DFT results

When Ca5AgSn4 in P4/mmm, No. 123 is calculated with r2SCAN, the wavelength of the reflectance dip is 460 nm and the minimum reflectance of the dip is 39 %.

We ran r2SCAN on HfSnO4 in P-421m (remark: without LO-TO splitting) and found that its highest-frequency Γ mode without LO–TO splitting is 782 cm^-1.

When Zn2InTaN4 in Pmn21, No. 31 is calculated with r2SCAN, the u_rms(Ta) along a at 298 K is 0.055 Å, the rms vibrational amplitude of Ta in the b direction at 298 K is 0.058 Å, the √⟨u_c²⟩ of Ta at 298 K is 0.063 Å, the u_rms(N) along a at 298 K is 0.074 Å, the rms vibrational amplitude of N in the b direction at 298 K is 0.074 Å and the √⟨u_c²⟩ of N at 298 K is 0.076 Å.

We ran HSE06 on HfS3 in Cmcm and found that its high-frequency dielectric constant ε_∞ is 6.22, its optical refractive index is 2.49, its optical anisotropy Δn is 0.484, its below-bandgap Fresnel reflectance is 0.183 and its high-frequency polarizability α_∞ is 12.6 Å³ per formula unit.

We ran HSE06 on BaHBr in P4/nmm, No. 129 and found that its theoretical lowest direct bandgap is 4.10 eV and its theoretical band gap with SOC is 4.07 eV.

We ran r2SCAN on La3Ga3Al2 in Cmcm, No. 63 and found that its Drude plasma energy ħΩ_p is 1.88 eV, its RMS Fermi velocity is 2.94 ×10⁵ m/s, its bulk resistivity × electron mean free path is 43.4 ×10⁻¹⁶ Ω m², its lowest Drude plasma frequency is 1.13 eV, its maximum plasma frequency is 2.24 eV and its resistivity–mean free path product along the best axis is 32.9 ×10⁻¹⁶ Ω m².

When CuTe(001) (Pmmn) on top of CoS2(100) (Pa-3) is calculated with r2SCAN+rVV10, the interfacial work of separation is 0.297 J/m², the shortest film–substrate distance is 3.30 Å and the contact potential is -0.0390 eV.

When amorphous Zr42Ti34Hf24 is calculated with r2SCAN (remark: a learned potential made the glass), the ρ is 7.682 g/cm3, the average number of nearest neighbors per atom is 11.953, the average distance between bonded atoms is 3.077 Å and the E_form is 0.143 eV/atom.

When Ti3AuC in Pm-3m, No. 221 is calculated with r2SCAN, the lightness (L*) is 79, the CIELAB a* is -2, the colour coordinate b* is 7 and the CIE 1976 a,b chroma is 7.

When a germanium dopant on an oxygen site (6-fold site) in hexagonal La2O3 (1 in 18) is calculated with MACE-MPA-0 (machine-learned potential), the substitutional energy is 6.97 eV.

When Y3Ir on an a-Al2O3 substrate is calculated with r2SCAN (remark: a learned potential made the glass), the vacuum WF of the gate electrode with the dielectric removed is 2.874 eV.

We ran r2SCAN + spin-orbit coupling on n-type carriers in HgIn2Se4 in I-4, No. 82 and found that its absolute Seebeck coefficient S(T = 900 K) at doping level N = 1e+18 cm⁻³ is -375 μV K⁻¹, its absolute Seebeck coefficient S(T = 900 K) at doping level N = 1e+19 cm⁻³ is -193 μV K⁻¹ and its absolute Seebeck coefficient S(T = 900 K) at doping level N = 1e+20 cm⁻³ is -71 μV K⁻¹.

When BaCu2O2 in I41/amd, No. 141 is calculated with optB86b-vdW (remark: doubtful: it includes the strain energy of another functional's geometry), the enthalpy of formation is -1.52 eV/atom.

We ran r2SCAN on Mg2Rh5SiB2 in P4/mbm, No. 127 and found that its Drude plasma energy ħΩ_p is 2.94 eV, its RMS Fermi velocity is 4.86 ×10⁵ m/s, its bulk resistivity × electron mean free path is 29.9 ×10⁻¹⁶ Ω m², its lowest Drude plasma frequency is 2.60 eV, its maximum plasma frequency is 3.52 eV and its resistivity–mean free path product along the best axis is 21.8 ×10⁻¹⁶ Ω m².

When BaMn(PO4)2 in C2/m, No. 12 (at 300 K) is calculated with r2SCAN+U, the median mean free path (MFP) of heat-conducting phonons is 4.9 nm, the median v_g of heat-carrying phonons is 2.8 km/s and the median phonon lifetime (heat-carrying modes) is 2.0 ps.

We ran BEEF-vdW on neutral mercury on the sulfur site (next to 1 Cd and 3 Hg) in CdHg2S3 in Cm, No. 8 (30-atom cell, from the pure elements) (remark: doubtful: it includes the strain energy of another functional's geometry) and found that its E_form is 2.97 eV.